{"compound": "gadolinium calcium oxoborate", "space_group": "Cm", "method": "r²SCANh", "volume of the unit cell (Z = 2) [Å³]": 448.6}
{"compound": "Nb2Ru", "space_group": "P4/mmm", "method": "HSE06 hybrid DFT", "volume of the unit cell (6 atoms) [Å³]": 97.85}
{"compound": "strontium lead zinc chloride SrPbZn₂Cl₈", "space_group": "I4̄", "method": "DFT (PBEsol)", "conventional cell volume (Z = 2) [Å³]": 591.8}
{"compound": "fluorite-type lanthanum dihydride", "space_group": "Fm3̄m", "method": "DFT (PBE)", "volume of the conventional unit cell [Å³]": 181.3, "number of formula units Z": 4}
{"compound": "Zn₅SeTe₄", "space_group": "I4̄", "method": "PET-OMAD-S (machine-learned potential)", "volume of the unit cell [Å³]": 535.8, "number of formula units Z": 2}
{"compound": "TaO2Cl", "space_group": "P4/mmm", "method": "SevenNet-0 (machine-learned potential)", "unit cell volume [Å³]": 75.48, "number of formula units Z": 1}
{"compound": "yttrium ruthenium oxide Y₅Ru₂O₁₂", "space_group": "C2/m", "method": "r2SCAN meta-GGA", "unit cell volume (Z = 2) [Å³]": 497.4, "volume per atom [Å³]": 13.09}
{"compound": "Ti₇Bi₄ intermetallic", "space_group": "C2/m", "method": "r2SCAN meta-GGA", "cell volume [Å³]": 941.6, "number of formula units Z": 4}
{"compound": "zirconium iron cobalt antimonide Zr₂FeCoSb₂", "space_group": "P4̄m2", "method": "r2SCAN meta-GGA", "cell volume (6 atoms) [Å³]": 114.5}
{"compound": "Nb₇Rh intermetallic", "space_group": "Pm3̄", "method": "DFT (PBE)", "unit cell volume (8 atoms) [Å³]": 142.8}
{"compound": "manganese dibromide", "space_group": "P1̄", "method": "r²SCAN+U", "cell volume (18 atoms) [Å³]": 518.0}
{"compound": "ordered Sn₀.₅Ge₀.₂₅Si₀.₂₅", "space_group": "C2", "method": "DFT (PBE)", "unit-cell volume [Å³]": 231.7, "number of atoms in the cell": 8}
{"compound": "lithium cobalt selenide LiCoSe₂", "space_group": "R3̄m", "method": "WC", "cell volume V (hexagonal axes) [Å³]": 198.7, "number of formula units Z": 3, "volume per atom [Å³]": 16.56}
{"compound": "calcium mercury osmium oxide Ca₂HgOsO₆", "space_group": "R3", "method": "r2SCAN meta-GGA", "volume of the conventional unit cell (hexagonal axes, 30 atoms) [Å³]": 435.3, "volume per atom [Å³]": 14.51}
{"compound": "SrNiSn₃ intermetallic", "space_group": "I4mm", "method": "r2SCAN meta-GGA", "conventional cell volume (Z = 2) [Å³]": 245.9, "volume per atom [Å³]": 24.59}
{"compound": "Ti₆ZnSn intermetallic", "space_group": "P4/mmm", "method": "r2SCAN meta-GGA", "volume of the conventional unit cell (Z = 1) [Å³]": 135.7, "volume per atom [Å³]": 16.96}
{"compound": "barium scandium tin oxide BaSc₂SnO₆", "space_group": "P4/mmm", "method": "rigid-ion Morse (force field)", "conventional cell volume [Å³]": 133.6, "number of formula units Z": 1}
{"compound": "BSb", "space_group": "F-43m", "method": "PBE+D3", "unit-cell volume [Å³]": 145.2, "number of atoms in the cell": 8, "volume per atom [Å³]": 18.15}
{"compound": "Cs2Al2As2S", "space_group": "C2/m", "method": "r2SCAN meta-GGA", "unit cell volume [Å³]": 414.5, "number of formula units Z": 2}
{"compound": "CsLiCdSe2", "space_group": "P2/c", "method": "HSE06 hybrid DFT", "conventional cell volume [Å³]": 292.5, "number of atoms in the cell": 10}
{"compound": "Nb₈Ga intermetallic", "space_group": "I4/mmm", "method": "r²SCAN+SOC", "conventional cell volume (18 atoms) [Å³]": 318.8}
{"compound": "lanthanum zinc phosphide LaZn₂P₂", "space_group": "I4/mmm", "method": "PET-OMat-S (machine-learned potential)", "volume of the conventional unit cell (10 atoms) [Å³]": 189.0, "volume per atom [Å³]": 18.90}
{"compound": "thallium lead fluoride Tl₂PbF₄", "space_group": "P4/nmm", "method": "r²SCAN+rVV10", "unit cell volume [Å³]": 256.9, "number of atoms in the cell": 14}
{"compound": "yttrium iridium germanide Y₃IrGe₂", "space_group": "Cmcm", "method": "r2SCAN meta-GGA", "volume of the unit cell [Å³]": 538.6, "number of formula units Z": 4}